Computed values

| Formula | Space group | Case | Theory | Remark | Energy relative to the ferromagnetic start [meV per Fe atom] |
|---|---|---|---|---|---|
| Fe5Ge2 | C2/m, monoclinic | nonmagnetic calculation | MS-PBEl | doubtful: it includes the strain energy of another functional's geometry | 409.1 |